* LaGa2Ge2 (P-3m1): r²SCAN shear modulus 30.7 GPa, Young's modulus 80.1 GPa, Poisson ratio 0.30, density 6.17 g/cm³, hydrostatic bulk modulus 67.7 GPa, universal anisotropy index 1.7
* PtSnF6 (C2/m): r²SCAN+rVV10 shear modulus 12.8 GPa, Young's modulus 34.6 GPa, Poisson ratio 0.35, density 6.27 g/cm³, hydrostatic bulk modulus 32.6 GPa, universal anisotropy index 7.5
* Pt3Zn7 (C2/m): r²SCAN shear modulus 43.2 GPa, Young's modulus 118 GPa, Poisson ratio 0.37, density 12.3 g/cm³, hydrostatic bulk modulus 151 GPa, universal anisotropy index 1.5
* La4P3S (Cmmm): r²SCAN+rVV10 shear modulus 48 GPa, Young's modulus 121 GPa
* HfZr3Rh4 (P4/mmm): r²SCAN shear modulus 19.9 GPa, Young's modulus 57.5 GPa, Poisson ratio 0.45, density 10.2 g/cm³, hydrostatic bulk modulus 178 GPa, universal anisotropy index 9.7
* YCuTeS (P21/c): r²SCAN shear modulus 28.7 GPa, Young's modulus 75.2 GPa, Poisson ratio 0.31, density 5.96 g/cm³, hydrostatic bulk modulus 60.6 GPa, universal anisotropy index 2.5
* (C12H10O4N2)Cl2 (C2): r²SCAN+rVV10 shear modulus 6.9 GPa, Young's modulus 18.5 GPa, Poisson ratio 0.34, density 1.66 g/cm³, hydrostatic bulk modulus 15.3 GPa, universal anisotropy index 3.5
* Mn3Ir (P63/mmc): r²SCAN shear modulus 55.5 GPa, Poisson ratio 0.32, density 10.5 g/cm³, hydrostatic bulk modulus 136 GPa, universal anisotropy index 0.63; vs measured: Mn3Ir (L12 (AuCu3 type), Pm-3m): density 11.07 g/cm³